Calculations on sodium nickelate (P21/c) with r²SCAN yield a minimum first-shell distance around Ni of 1.902 Å and a maximum distance from Ni to its first-shell neighbors of 2.119 Å.